Q: What does r²SCAN give for La3CuAl3Ge2 (space group P-62m)?
A: The field gradient Vzz (La) is 6.54 ×10²¹ V/m², the field gradient's asymmetry (La) is 0.06, the quadrupole coupling size (La) is 32.6 MHz, the highest NQR line (La) is 6.97 MHz, the field gradient Vzz (Cu) is -0.78 ×10²¹ V/m² and the field gradient's asymmetry (Cu) is 0.00.

Q: What does SOGGA give for LiAg2BiSe4 (space group I-4)?
A: The formation energy is -0.20 eV/atom.

Q: What does HSE give for the (100) surface of YPd3Au4 (space group Immm) (7.9 Å film) (remark: doubtful: it includes the strain energy of another functional's geometry)?
A: The surface energy is 1.28 J/m2.

Q: What does r²SCAN give for Mg2PN3 (space group Cmc21)?
A: The shear modulus is 94 GPa and the Young's modulus is 237 GPa.